1. LaSc8Ge2S8 (P2/m): DFT (r2SCAN) unit cell volume (Z = 1) 391.2 Å³
2. NbB4 (P63/mmc, No. 194): DFT (r2SCAN) unit cell volume 87.89 Å³, number of atoms in the cell 10